Task: estimate the HISS result for RbScTe2 in R-3m.
Answer: conduction-band effective mass 0.54 m_0

Q: What does DFT (PBEsol) give for Ni4FePt in Pmmm?
A: The cell volume per atom is 11.4 Å3/atom.

Task: estimate the r2SCAN meta-GGA result for Ru2Ba3O7 in I4/mmm.
Answer: bulk modulus K 135 GPa

Task: estimate the r2SCAN+U and HSE06 result for NiCuP2O7 in C2.
Answer: low-frequency dielectric constant 11.5

Task: estimate the r2SCAN meta-GGA result for CaTa2O6 in Pnma.
Answer: Ca phonon band center 204 1/cm, Ta phonon band center 179 1/cm and O phonon band center 456 1/cm

Task: estimate the r2SCAN meta-GGA result for BiLaBa2O6 in C2/m.
Answer: hole effective mass at 4° from the c axis 2.6 m_0, b-axis hole effective mass 2.9 m_0 and hole effective mass at 4° from the a* axis 6.2 m_0

Task: estimate the r2SCAN meta-GGA result for SnTh3C in Cmcm.
Answer: electron-phonon resistivity at 300 K 64.4 micro-ohm cm

Task: estimate the HSE06 hybrid DFT result for NbZrO4F in Cc.
Answer: calculated energy gap 4.77 eV